First-principles data

Formula  Space group  Case  Method  Remark  Seebeck coefficient S at T = 300 K and doping concentration 1e+18 cm⁻³ [μV/K]  Seebeck coefficient S at T = 300 K and doping concentration 1e+19 cm⁻³ [μV/K]  Seebeck coefficient S at T = 300 K and doping concentration 1e+20 cm⁻³ [μV/K]  Seebeck coefficient S at T = 300 K and doping concentration 1e+21 cm⁻³ [μV/K]
K2PdF4  C2/m  holes  HSE06+SOC  The holes are so heavy that they may hop rather than move in bands, which the calculation assumes  797  598  399  196